First-principles data

According to r2SCAN with HSE06 band edges, a Bi-on-Tb antisite defect in TbBi2O4Br (space group #123) (remark: further charges may be stable) has a zero phonon line (electron capture at charge +1) of 1.67 eV, a relaxation energy (electron capture at charge +1) of 0.64 eV, a mean phonon energy (electron capture at charge +1) of 64 meV, a lower bound on the Huang Rhys factor (electron capture at charge +1) of 10.0, a classical barrier to nonradiative capture (electron capture at charge +1) of 0.42 eV and an emission peak if radiative (electron capture at charge +1) of 1.04 eV.
According to r2SCAN with HSE06 band edges, a N atom occupying an O lattice site in orthorhombic perovskite calcium zirconium trioxide (on the 8d position, fractional coordinates 0.2, 0.56, 0.7) has a zero phonon line (electron capture at charge 0) of 3.44 eV, a relaxation energy (electron capture at charge 0) of 1.23 eV, a mean phonon energy (electron capture at charge 0) of 55 meV, a lower bound on the Huang Rhys factor (electron capture at charge 0) of 22.2 and an emission peak if radiative (electron capture at charge 0) of 2.21 eV.
According to r2SCAN+rVV10 with HSE06 band edges, a Li interstitial in α-divanadium pentoxide (remark: further charges may be stable) has a zero phonon line (hole capture at charge 0) of 2.85 eV, a relaxation energy (hole capture at charge 0) of 0.38 eV, a mean phonon energy (hole capture at charge 0) of 81 meV, a lower bound on the Huang Rhys factor (hole capture at charge 0) of 4.7, a classical barrier to nonradiative capture (hole capture at charge 0) of 3.96 eV and an emission peak if radiative (hole capture at charge 0) of 2.47 eV.
According to r2SCAN with HSE06 band edges, a Sb atom occupying a Ge lattice site in BaGeSi3O9 (space group #188) has a zero phonon line (hole capture at charge -1) of 4.18 eV, a relaxation energy (hole capture at charge -1) of 1.66 eV, a mean phonon energy (hole capture at charge -1) of 63 meV, a lower bound on the Huang Rhys factor (hole capture at charge -1) of 26.1, a classical barrier to nonradiative capture (hole capture at charge -1) of 0.96 eV and an emission peak if radiative (hole capture at charge -1) of 2.52 eV.
According to r2SCAN with HSE06 band edges, Li on Ta's site in beta-Li3TaO4 (space group C2/c) has a zero phonon line (hole capture at charge -4) of 3.23 eV, a relaxation energy (hole capture at charge -4) of 1.19 eV, a mean phonon energy (hole capture at charge -4) of 63 meV, a lower bound on the Huang Rhys factor (hole capture at charge -4) of 18.9, a classical barrier to nonradiative capture (hole capture at charge -4) of 0.88 eV and an emission peak if radiative (hole capture at charge -4) of 2.04 eV.
At the r2SCAN with HSE06 band edges level, a Ga-on-Se antisite defect in calcium selenogallate (space group #70) (Wyckoff site 32h, x = 0.0, y = 0.09, z = 0.25) (remark: further charges may be stable) shows a zero phonon line (hole capture at charge -1) of 1.58 eV, a relaxation energy (hole capture at charge -1) of 0.43 eV, a mean phonon energy (hole capture at charge -1) of 20 meV, a lower bound on the Huang Rhys factor (hole capture at charge -1) of 21.4, a classical barrier to nonradiative capture (hole capture at charge -1) of 0.77 eV and an emission peak if radiative (hole capture at charge -1) of 1.15 eV.
At the r2SCAN with HSE06 band edges level, a N-on-Al antisite defect in aluminium nitride (space group #136) shows a zero phonon line (electron capture at charge 0) of 2.67 eV, a relaxation energy (electron capture at charge 0) of 2.66 eV, a mean phonon energy (electron capture at charge 0) of 40 meV, a lower bound on the Huang Rhys factor (electron capture at charge 0) of 66.2 and a classical barrier to nonradiative capture (electron capture at charge 0) of 0.00 eV.
According to r2SCAN+rVV10 with HSE06 band edges, In on As's site in wurtzite InAs (space group P63mc) has a zero phonon line (hole capture at charge 0) of 0.26 eV, a relaxation energy (hole capture at charge 0) of 0.12 eV, a mean phonon energy (hole capture at charge 0) of 16 meV, a lower bound on the Huang Rhys factor (hole capture at charge 0) of 7.3 and a classical barrier to nonradiative capture (hole capture at charge 0) of 0.04 eV.
According to r2SCAN with HSE06 band edges, a P atom occupying a S lattice site in potassium gold sulfide KAuS5 (space group #72) (Wyckoff position 16k (0.21, 0.18, 0.11)) has a zero phonon line (hole capture at charge -1) of 1.56 eV, a relaxation energy (hole capture at charge -1) of 0.29 eV, a mean phonon energy (hole capture at charge -1) of 31 meV, a lower bound on the Huang Rhys factor (hole capture at charge -1) of 9.2, a classical barrier to nonradiative capture (hole capture at charge -1) of 1.42 eV and an emission peak if radiative (hole capture at charge -1) of 1.27 eV.
At the r2SCAN with HSE06 band edges level, a C atom occupying a N lattice site in magnesium vanadium nitride Mg2VN3 (space group #36) (at (0, 0.36, 0.13), Wyckoff 4a) shows a zero phonon line (electron capture at charge 0) of 1.71 eV, a relaxation energy (electron capture at charge 0) of 0.39 eV, a mean phonon energy (electron capture at charge 0) of 78 meV and an emission peak if radiative (electron capture at charge 0) of 1.32 eV.
According to r2SCAN with HSE06 band edges, a Fe interstitial in macedonite (lead(II) titanate) (remark: further charges may be stable) has a zero phonon line (electron capture at charge +3) of 1.68 eV, a relaxation energy (electron capture at charge +3) of 0.63 eV, a mean phonon energy (electron capture at charge +3) of 64 meV, a lower bound on the Huang Rhys factor (electron capture at charge +3) of 9.9, a classical barrier to nonradiative capture (electron capture at charge +3) of 0.43 eV and an emission peak if radiative (electron capture at charge +3) of 1.04 eV.
At the r2SCAN with HSE06 band edges level, an Al atom occupying a Sn lattice site in nordenskiöldine (CaSn(BO3)2) (remark: further charges may be stable) shows a zero phonon line (electron capture at charge 0) of 4.09 eV, a relaxation energy (electron capture at charge 0) of 1.38 eV, a mean phonon energy (electron capture at charge 0) of 91 meV, a lower bound on the Huang Rhys factor (electron capture at charge 0) of 15.2, a classical barrier to nonradiative capture (electron capture at charge 0) of 1.33 eV and an emission peak if radiative (electron capture at charge 0) of 2.71 eV.
According to r2SCAN with HSE06 band edges, an In atom occupying a Cd lattice site in Cu2CdSiSe3S (space group #8) has a zero phonon line (hole capture at charge 0) of 1.46 eV, a relaxation energy (hole capture at charge 0) of 0.41 eV, a mean phonon energy (hole capture at charge 0) of 25 meV, a lower bound on the Huang Rhys factor (hole capture at charge 0) of 16.8, a classical barrier to nonradiative capture (hole capture at charge 0) of 0.66 eV and an emission peak if radiative (hole capture at charge 0) of 1.04 eV.
According to r2SCAN with HSE06 band edges, a P atom occupying a Si lattice site in LiSi2N3 (space group #36) (remark: further charges may be stable) has a zero phonon line (hole capture at charge -3) of 5.54 eV, a relaxation energy (hole capture at charge -3) of 1.46 eV, a mean phonon energy (hole capture at charge -3) of 67 meV, a lower bound on the Huang Rhys factor (hole capture at charge -3) of 21.7, a classical barrier to nonradiative capture (hole capture at charge -3) of 2.85 eV and an emission peak if radiative (hole capture at charge -3) of 4.08 eV.
At the r2SCAN with HSE06 band edges level, a Sm atom occupying an In lattice site in indium trifluoride (space group #167) shows a zero phonon line (electron capture at charge +1) of 4.46 eV, a relaxation energy (electron capture at charge +1) of 2.26 eV, a mean phonon energy (electron capture at charge +1) of 30 meV, a lower bound on the Huang Rhys factor (electron capture at charge +1) of 76.4, a classical barrier to nonradiative capture (electron capture at charge +1) of 0.53 eV and an emission peak if radiative (electron capture at charge +1) of 2.20 eV.
At the r2SCAN with HSE06 band edges level, a S atom occupying an O lattice site in dysprosium(III) iodate (space group #14) (reduced coordinates (0.37, 0.66, 0.05), position 4e) (remark: further charges may be stable) shows a zero phonon line (electron capture at charge +4) of 3.38 eV, a relaxation energy (electron capture at charge +4) of 0.84 eV, a mean phonon energy (electron capture at charge +4) of 51 meV, a lower bound on the Huang Rhys factor (electron capture at charge +4) of 16.4, a classical barrier to nonradiative capture (electron capture at charge +4) of 1.94 eV and an emission peak if radiative (electron capture at charge +4) of 2.55 eV.
According to r2SCAN with HSE06 band edges, a N atom occupying an O lattice site in beta-calcium tetraborate (4b position, fractional coordinates 0.23, 0.86, 0.66) (remark: further charges may be stable) has a zero phonon line (electron capture at charge 0) of 6.09 eV, a relaxation energy (electron capture at charge 0) of 1.63 eV, a mean phonon energy (electron capture at charge 0) of 118 meV, a lower bound on the Huang Rhys factor (electron capture at charge 0) of 13.9, a classical barrier to nonradiative capture (electron capture at charge 0) of 3.04 eV and an emission peak if radiative (electron capture at charge 0) of 4.46 eV.
According to r2SCAN with HSE06 band edges, a Co atom occupying a Mg lattice site in magnesium zinc oxide MgZn7O8 (space group #8) has a zero phonon line (hole capture at charge 0) of 1.52 eV, a relaxation energy (hole capture at charge 0) of 0.65 eV, a mean phonon energy (hole capture at charge 0) of 59 meV, a lower bound on the Huang Rhys factor (hole capture at charge 0) of 11.0, a classical barrier to nonradiative capture (hole capture at charge 0) of 0.29 eV and an emission peak if radiative (hole capture at charge 0) of 0.87 eV.
According to r2SCAN with HSE06 band edges, interstitial Li in lithium hexafluorotantalate (space group #148) (remark: further charges may be stable) has a zero phonon line (hole capture at charge 0) of 7.55 eV, a relaxation energy (hole capture at charge 0) of 0.69 eV, a mean phonon energy (hole capture at charge 0) of 74 meV, a lower bound on the Huang Rhys factor (hole capture at charge 0) of 9.2, a classical barrier to nonradiative capture (hole capture at charge 0) of 17.08 eV and an emission peak if radiative (hole capture at charge 0) of 6.86 eV.
At the r2SCAN+rVV10 with HSE06 band edges level, a Cd-site vacancy in Cd3SeS2 (space group #43) (16b position, fractional coordinates 0.01, 0.08, 0.5) (remark: further charges may be stable) shows a zero phonon line (electron capture at charge -1) of 0.80 eV, a relaxation energy (electron capture at charge -1) of 0.53 eV, a mean phonon energy (electron capture at charge -1) of 16 meV, a lower bound on the Huang Rhys factor (electron capture at charge -1) of 33.5 and a classical barrier to nonradiative capture (electron capture at charge -1) of 0.03 eV.
At the HSE06 level, a Fe atom occupying a Ti lattice site in anatase titanium(IV) oxide shows a zero phonon line (electron capture at charge 0) of 2.71 eV, a relaxation energy (electron capture at charge 0) of 1.13 eV, a mean phonon energy (electron capture at charge 0) of 78 meV, a lower bound on the Huang Rhys factor (electron capture at charge 0) of 14.4, a classical barrier to nonradiative capture (electron capture at charge 0) of 0.55 eV and an emission peak if radiative (electron capture at charge 0) of 1.58 eV.
According to r2SCAN with HSE06 band edges, a Mn atom occupying a Dy lattice site in rubidium dysprosium oxide RbDyO2 (space group #166) has a zero phonon line (electron capture at charge +1) of 2.77 eV, a relaxation energy (electron capture at charge +1) of 1.65 eV, a mean phonon energy (electron capture at charge +1) of 51 meV, a lower bound on the Huang Rhys factor (electron capture at charge +1) of 32.3, a classical barrier to nonradiative capture (electron capture at charge +1) of 0.19 eV and an emission peak if radiative (electron capture at charge +1) of 1.12 eV.
At the r2SCAN+rVV10 with HSE06 band edges level, a Bi-site vacancy in orthorhombic BiSbSe3 (remark: further charges may be stable) shows a zero phonon line (electron capture at charge -2) of 1.06 eV, a relaxation energy (electron capture at charge -2) of 0.78 eV, a mean phonon energy (electron capture at charge -2) of 12 meV, a lower bound on the Huang Rhys factor (electron capture at charge -2) of 62.2 and a classical barrier to nonradiative capture (electron capture at charge -2) of 0.03 eV.
At the r2SCAN with HSE06 band edges level, a C atom occupying a N lattice site in Hf2ON2 (space group #1) (at (0.98, 0.2, 0.92), Wyckoff 1a) shows a zero phonon line (electron capture at charge 0) of 1.91 eV, a relaxation energy (electron capture at charge 0) of 0.70 eV, a mean phonon energy (electron capture at charge 0) of 54 meV, a lower bound on the Huang Rhys factor (electron capture at charge 0) of 13.1, a classical barrier to nonradiative capture (electron capture at charge 0) of 0.52 eV and an emission peak if radiative (electron capture at charge 0) of 1.21 eV.
At the r2SCAN with HSE06 band edges level, a P atom occupying a N lattice site in α-strontium carbodiimide (space group #62) (4c position, (x, y, z) = (0.42, 0.25, 0.32)) (remark: further charges may be stable) shows a zero phonon line (electron capture at charge +1) of 3.83 eV, a relaxation energy (electron capture at charge +1) of 0.80 eV, a mean phonon energy (electron capture at charge +1) of 61 meV, a lower bound on the Huang Rhys factor (electron capture at charge +1) of 13.1, a classical barrier to nonradiative capture (electron capture at charge +1) of 2.87 eV and an emission peak if radiative (electron capture at charge +1) of 3.03 eV.
At the r2SCAN with HSE06 band edges level, a F-site vacancy in zinc gold fluoride ZnAu2F8 (space group #14) (reduced coordinates (0.07, 0.1, 0.19), position 4e) (remark: further charges may be stable) shows a zero phonon line (electron capture at charge +1) of 2.40 eV, a relaxation energy (electron capture at charge +1) of 1.38 eV, an emission peak if radiative (electron capture at charge +1) of 1.02 eV and an emission width at 300 K (electron capture at charge +1) of 0.66 eV.
At the r2SCAN with HSE06 band edges level, a Pr atom occupying a Sr lattice site in strontium gallium niobium oxide Sr2GaNbO6 (space group #87) (remark: further charges may be stable) shows a zero phonon line (hole capture at charge 0) of 4.22 eV, a relaxation energy (hole capture at charge 0) of 0.89 eV, a mean phonon energy (hole capture at charge 0) of 81 meV, a lower bound on the Huang Rhys factor (hole capture at charge 0) of 11.0, a classical barrier to nonradiative capture (hole capture at charge 0) of 3.13 eV and an emission peak if radiative (hole capture at charge 0) of 3.33 eV.
At the r2SCAN with HSE06 band edges level, a Zr atom occupying a Pr lattice site in Pr2MoB2O9 (space group #2) (on the 2i (0.34, 0.29, 0.95) site) (remark: further charges may be stable) shows a zero phonon line (hole capture at charge 0) of 3.32 eV, a relaxation energy (hole capture at charge 0) of 1.17 eV, a mean phonon energy (hole capture at charge 0) of 73 meV, a classical barrier to nonradiative capture (hole capture at charge 0) of 0.99 eV, an emission peak if radiative (hole capture at charge 0) of 2.15 eV and an emission width at 300 K (hole capture at charge 0) of 0.73 eV.
At the r2SCAN with HSE06 band edges level, a Pb atom occupying a Hf lattice site in monoclinic hafnium(IV) oxide (remark: further charges may be stable) shows a zero phonon line (hole capture at charge -2) of 2.95 eV, a relaxation energy (hole capture at charge -2) of 0.81 eV, a mean phonon energy (hole capture at charge -2) of 65 meV, a lower bound on the Huang Rhys factor (hole capture at charge -2) of 12.6, a classical barrier to nonradiative capture (hole capture at charge -2) of 1.41 eV and an emission peak if radiative (hole capture at charge -2) of 2.14 eV.
According to r2SCAN with HSE06 band edges, As vacancy in FeAs2 (space group Pnnm) (remark: further charges may be stable) has a zero phonon line (electron capture at charge +2) of 0.80 eV, a relaxation energy (electron capture at charge +2) of 0.11 eV, a mean phonon energy (electron capture at charge +2) of 35 meV, a lower bound on the Huang Rhys factor (electron capture at charge +2) of 3.2, a classical barrier to nonradiative capture (electron capture at charge +2) of 1.04 eV and an emission peak if radiative (electron capture at charge +2) of 0.69 eV.
At the r2SCAN with HSE06 band edges level, an O-site vacancy in barium zirconium oxide Ba2Zr7O16 (space group #148) (crystallographic site 18f, atomic coordinates (0.01, 0.29, 0.14)) (remark: further charges may be stable) shows a zero phonon line (hole capture at charge +1) of 3.69 eV, a relaxation energy (hole capture at charge +1) of 1.21 eV, a mean phonon energy (hole capture at charge +1) of 52 meV, a lower bound on the Huang Rhys factor (hole capture at charge +1) of 23.4, a classical barrier to nonradiative capture (hole capture at charge +1) of 1.28 eV and an emission peak if radiative (hole capture at charge +1) of 2.49 eV.
According to r2SCAN with HSE06 band edges, F on Se's site in CuBSeS (space group Cc) has a zero phonon line (hole capture at charge 0) of 1.35 eV, a relaxation energy (hole capture at charge 0) of 0.36 eV, a mean phonon energy (hole capture at charge 0) of 50 meV, a lower bound on the Huang Rhys factor (hole capture at charge 0) of 7.2, a classical barrier to nonradiative capture (hole capture at charge 0) of 0.67 eV and an emission peak if radiative (hole capture at charge 0) of 0.99 eV.